According to PBE+D3(BJ), 2H-SnS2 [P-3m1] (-2.25% uniaxial strain along [1-100], other dimensions held) has an average distance from each atom to its closest neighbor of 2.554 Å, a d_min(Sn–first shell) of 2.554 Å and a distance from tin to the furthest atom in its first coordination sphere of 2.578 Å. At the PBE level, a (0001) film of Fe₃Co₂ (≈8-Å-thick layer, film plane {111} in the underlying cubic frame, outermost Co exchanged for Pd) shows an average distance from each atom to its closest neighbor of 2.436 Å, a vertical height h between the lowest and highest atoms of 7.554 Å and a substituent–host nearest-neighbor distance in the film of 2.504 Å. According to PBEsol, Pt2Pd2GeSi3 [Pm] (-2.25% uniaxial strain along [010], other dimensions held) has an average distance from each atom to its closest neighbor of 2.433 Å, a d_min(Pt–first shell) of 2.401 Å and a distance from platinum to the furthest atom in its first coordination sphere of 2.931 Å. At the PBEsol level, Sn₂GeSiO₈ [C2, monoclinic] (-1.5% biaxial (001) strain at constant perpendicular cell length) shows an average distance from each atom to its closest neighbor of 1.742 Å, a d_min(Si–first shell) of 1.639 Å and a distance from silicon to the furthest atom in its first coordination sphere of 1.641 Å. According to PBEsol, lutetium dihydride [Fm-3m, cubic] (lattice parameters set to LaH₂ values) has an average distance from each atom to its closest neighbor of 2.421 Å and an average distance from the Lu site to its 8 nearest neighbors of 2.421 Å. At the PBEsol level, CaNi₂P₂ [I4/mmm, tetragonal] (lattice parameters set to LaNi₂P₂ values) shows an average distance from each atom to its closest neighbor of 2.447 Å and an average distance from the Ca site to its 16 nearest neighbors of 3.073 Å. According to PBEsol, W [Im-3m] (-3% biaxial strain in the (001) plane, other dimensions held) has an average distance from each atom to its closest neighbor of 2.676 Å, a d_min(W–first shell) of 2.676 Å and a distance from tungsten to the furthest atom in its first coordination sphere of 2.676 Å. According to PBEsol, 2H-elemental silicon (shear strain of +2.25% between the [1-100] and [11-20] directions) has an average distance from each atom to its closest neighbor of 2.339 Å, a d_min(Si–first shell) of 2.339 Å and a distance from silicon to the furthest atom in its first coordination sphere of 2.365 Å. According to r2SCAN, GeSi5C6 [P3m1] (on the lattice of SnSi5C6) has an average distance from each atom to its closest neighbor of 1.930 Å and an average distance from the Ge site to its 4 nearest neighbors of 1.981 Å. According to rev-vdW-DF2, a sheet of CdCl2-type nickelous iodide (N = 3 layers) (remark: not the ground state) has an average distance from each atom to its closest neighbor of 2.721 Å, a vertical height h between the lowest and highest atoms of 16.11 Å and an average layer spacing d_avg of 6.539 Å. At the r2SCAN level, HfC₂ [P6/mmm, hexagonal] (lattice parameters set to HfB₂ values) shows an average distance from each atom to its closest neighbor of 2.043 Å and an average distance from the C site to its 3 nearest neighbors of 1.809 Å. According to PBE+D3(BJ), a sheet of HfZrSe₄ [C2/m, monoclinic] (1-layer slab) has an average distance from each atom to its closest neighbor of 2.675 Å, a vertical height h between the lowest and highest atoms of 3.183 Å, a unit-cell edge length a of 3.746 Å and a b of 6.476 Å. According to PBEsol, the AuInSn(11-20) surface [R-3m, rhombohedral] (9.3 Å thick film) has an average distance from each atom to its closest neighbor of 2.792 Å, a slab thickness between the outermost nuclei of 7.157 Å and a smallest interatomic separation of 2.733 Å. At the PBEsol level, cadmium monosulfide [P6₃mc, hexagonal] (lattice parameters set to CdSe values) shows an average distance from each atom to its closest neighbor of 2.635 Å and an average distance from the S site to its 4 nearest neighbors of 2.638 Å. According to PBEsol, Ti₂AlC MAX phase [P6₃/mmc, hexagonal] (+1.5% biaxial (0001) strain at constant perpendicular cell length) has an average distance from each atom to its closest neighbor of 2.304 Å, a d_min(Al–first shell) of 2.895 Å and a distance from aluminum to the furthest atom in its first coordination sphere of 3.083 Å. At the r2SCAN level, PtSnO₂ [R-3m, rhombohedral] (lattice parameters set to PtCoO₂ values) shows an average distance from each atom to its closest neighbor of 1.893 Å and an average distance from the Sn site to its 6 nearest neighbors of 1.971 Å.